Calculated properties

r2SCAN meta-GGA run on Ni2Si on top of InGaAs2(001) finished: specific interface energy γi = 1.45 J/m^2
r2SCAN meta-GGA run on Ti5Sn3 on top of GaN(0001) finished: specific interface energy γi = -0.78 J/m^2